First-principles data

Ga3PAsSb [P3m1]
functional: LDA
unit-cell volume (6 atoms): 139.1 Å³
volume per atom: 23.18 Å³

Cs2HgSnS4 [C2/c]
functional: r2SCAN+rVV10
unit-cell volume: 2031 Å³
number of atoms in the cell: 64